Task: estimate the r2SCAN meta-GGA result for a rhombohedral Co5Pd3(11-20) slab (No. 160) (6.5 Å film).
Answer: magnetization M 1.35 Bohr magnetons per atom

Q: What does r2SCAN meta-GGA give for cubic Ta3WMn4 (No. 229)?
A: The magnetization M is 0.00 Bohr magnetons per atom.

Q: What does r2SCAN meta-GGA give for orthorhombic FeNi5Pt6 (No. 71)?
A: The magnetization M is 0.85 Bohr magnetons per atom.

Q: What does r²SCAN+rVV10 give for hexagonal MoO2F2 (No. 173)?
A: The magnetization M is 0.00 Bohr magnetons per atom.

Q: What does DFT-LDA give for Hf4CrFe3 (P4/mmm)?
A: The magnetization M is 0.14 Bohr magnetons per atom.

Task: estimate the r2SCAN meta-GGA result for tetragonal GdNbO4 (No. 88) (+2.4% biaxial strain in the (001) plane, other dimensions held).
Answer: magnetization M 1.17 Bohr magnetons per atom

Task: estimate the r²SCAN+rVV10 result for Sr6PdP (C2/m).
Answer: magnetization M 0.10 Bohr magnetons per atom

Task: estimate the r²SCAN+U result for rhombohedral Cs2Mn3ScF12 (No. 166).
Answer: magnetization M 0.78 Bohr magnetons per atom

Q: What does r2SCAN meta-GGA give for trigonal Ce2PH2I (No. 164)?
A: The magnetization M is 0.00 Bohr magnetons per atom.

Q: What does r²SCAN+rVV10 give for trigonal Mn2RhTe6 (No. 162)?
A: The magnetization M is 0.00 Bohr magnetons per atom.

Task: estimate the r2SCAN meta-GGA result for tetragonal MnPd4Cu4 (No. 139).
Answer: magnetization M 0.51 Bohr magnetons per atom

Task: estimate the r2SCAN meta-GGA result for Pd3Cu2 (I4/mmm).
Answer: magnetization M 0.00 Bohr magnetons per atom

Q: What does r2SCAN meta-GGA give for tetragonal Ti2Co2Ir2ZnGa (No. 115)?
A: The magnetization M is 0.00 Bohr magnetons per atom.

Task: estimate the r²SCAN+rVV10 result for B2 CaTl.
Answer: magnetization M 0.00 Bohr magnetons per atom

Task: estimate the r²SCAN+U result for cubic Cs2LiUCl6 (No. 225).
Answer: magnetization M 0.30 Bohr magnetons per atom

Task: estimate the r²SCAN+rVV10 result for rhombohedral Li3ZnGa6 (No. 166).
Answer: magnetization M 0.00 Bohr magnetons per atom

Task: estimate the r2SCAN meta-GGA result for orthorhombic CrP (No. 62).
Answer: magnetization M 0.00 Bohr magnetons per atom

Q: What does r2SCAN meta-GGA give for tetragonal ZrRh4Sn3 (No. 139)?
A: The magnetization M is 0.11 Bohr magnetons per atom.

Task: estimate the DFT (PBEsol) result for tetragonal V3As2 (No. 83).
Answer: magnetization M 0.14 Bohr magnetons per atom

Q: What does r2SCAN meta-GGA give for tetragonal Re8CuAl5 (No. 99)?
A: The magnetization M is 0.00 Bohr magnetons per atom.

Q: What does HSE06 hybrid DFT give for Zr2CrWTa4C8 (P-1) (-1.5% biaxial strain in the (001) plane)?
A: The magnetization M is 0.14 Bohr magnetons per atom.

Q: What does r²SCAN+rVV10 give for BaCoNiP2 (I-4m2)?
A: The magnetization M is 0.30 Bohr magnetons per atom.

Q: What does r²SCAN+rVV10 give for Nb3Te2 (I4/mmm)?
A: The magnetization M is 0.00 Bohr magnetons per atom.

Task: estimate the LAK result for hexagonal CrSn2 (No. 180).
Answer: magnetization M 1.23 Bohr magnetons per atom

Task: estimate the HISS result for rhombohedral EuSnSeTe (No. 166).
Answer: magnetization M 1.75 Bohr magnetons per atom

Task: estimate the r2SCAN meta-GGA result for Hf2Zr2O (P-3m1).
Answer: magnetization M 0.00 Bohr magnetons per atom

Q: What does r2SCAN meta-GGA give for C14 Laves phase TiFe2 (No. 194)?
A: The magnetization M is 1.14 Bohr magnetons per atom.

Q: What does r²SCAN0 give for NaCl-type TmTe (4f electrons in the valence) (remark: in its own antiferromagnetic order)?
A: The magnetization M is 0.00 Bohr magnetons per atom.

Task: estimate the r²SCAN+U+rVV10 result for K5TiCl8 (Cmmm).
Answer: magnetization M 0.07 Bohr magnetons per atom

Task: estimate the r2SCAN meta-GGA result for cubic Ti8ON7 (No. 225).
Answer: magnetization M 0.00 Bohr magnetons per atom

Q: What does r²SCAN+U+rVV10 give for kusachiite (Bi2CuO4)?
A: The magnetization M is 0.00 Bohr magnetons per atom.

Q: What does r2SCAN meta-GGA give for tetragonal LaRu2Si2 (No. 139)?
A: The magnetization M is 0.00 Bohr magnetons per atom.